Simulation summary

Formula, Space group, Case, Method, Result
FeCo2B (110) surface, No. 62, -, RPBE, adsorption energy of O by RPBE -0.807 eV
YBi12Cu6O14Se6, P4mm, (001) surface, RPBE, adsorption energy of O by RPBE 0.72 eV; adsorption energy of CO by RPBE -0.58 eV; adsorption energy of O less that of CO by RPBE 1.30 eV